Crystal, Symmetry, Theory, Result
Ag3NO3Se, "R3c, no. 161", HSE06, "unit cell volume (hexagonal axes, Z = 6) 753.5 Å³; volume per atom 15.70 Å³"
VGaO3, P63/mmc, SevenNet-0 (machine-learned potential), unit cell volume (10 atoms) 108.9 Å³
orthorhombic LaScO3, Pnma, PBE, unit cell volume (Z = 4) 271.5 Å³; volume per atom 13.58 Å³
ordered In0.75Ga0.25Se, "R3m, no. 160", r2SCAN+D3(BJ), "unit cell volume (hexagonal axes, 24 atoms) 677.8 Å³"
Li2BaTa2O7, I4/mmm, r2SCAN, unit cell volume 289.0 Å³; number of atoms in the cell 24
SiGa, I-4m2, PBE, unit cell volume 69.73 Å³; number of atoms in the cell 4
Li2PbBi, Fm-3m, r2SCAN, unit cell volume (16 atoms) 368.2 Å³; volume per atom 23.01 Å³
orthorhombic NiGe, Pnma, r2SCAN, unit cell volume (8 atoms) 106.3 Å³